First-principles data

Formula  Symmetry  Case  Theory  Remark  Energy of formation [eV]
ZrRhPdAl  I-4m2  neutral Pd-on-Rh antisite, 32-atom cell, from the pure elements  r²SCAN  -  0.54
TaSn2S4Se2  P1, No. 1  neutral missing Sn atom (next to 3 S and 3 Se), 36-atom cell, μi = μi(pure element)  r²SCAN  doubtful: it includes the strain energy of another functional's geometry  2.32
La2YNi  Pnma, No. 62  neutral La on the Y site, 32-atom cell, μi = μi(pure element)  GGA-PBEsol  -  0.00
CaPtCd2  Cmcm  neutral Ca vacancy, Ca-rich  r²SCAN  -  2.74
SrAg3Ga  I4mm, No. 107  neutral missing Ga atom, 25-atom cell, μi = μi(pure element)  BEEF-vdW  doubtful: it includes the strain energy of another functional's geometry  -0.90
MgTi2Pd4Zn  R-3m  neutral Zn vacancy, 32-atom cell, from the pure elements  SevenNet-l3i5 (machine-learned potential)  -  1.24
HfSnPt2Se8  C2/m, No. 12  neutral missing Se atom (site 2 of 4), 24-atom cell, μi = μi(pure element)  HSE  doubtful: it includes the strain energy of another functional's geometry  1.80
Ta5NbIr4Pt2Al4Sb2  C2, No. 5  neutral missing Pt atom, platinum-rich environment  r²SCAN  -  4.34
Ba3SrN2F2  Cm, No. 8  neutral missing Sr atom, strontium-rich environment  r²SCAN  -  3.85
W2TiMoTe8  Pmm2  neutral Ti-on-Te antisite (next to 1 Mo and 2 W), 24-atom cell, from the pure elements  rVV10  -  2.13
Cd4Hg2S5Te  C222  neutral Te-on-S antisite (site 1 of 3), 24-atom cell, from the pure elements  HSE  doubtful: it includes the strain energy of another functional's geometry  0.44
Ti3Pd  Pm-3n, No. 223  neutral missing Pd atom, palladium-rich environment  r²SCAN  -  4.17
RuCu5  C2/m, No. 12  neutral missing Ru atom, 30-atom supercell, Ru-rich conditions  HSE  doubtful: it includes the strain energy of another functional's geometry  0.81
Y2Pt3ZnGa4  P-4m2, No. 115  neutral missing Ga atom (site 3 of 3), 30-atom cell, μi = μi(pure element)  GGA-PBEsol  -  1.64
YSc3In2N6  P2/m, No. 10  neutral Sc on the In site, 24-atom cell, μi = μi(pure element)  AM05  doubtful: it includes the strain energy of another functional's geometry  -4.60
ordered Cd0.6Hg0.4Te  Cm, No. 8  neutral Te on the Hg site (site 2 of 2), 30-atom cell, μi = μi(pure element)  GGA-PBEsol  -  1.58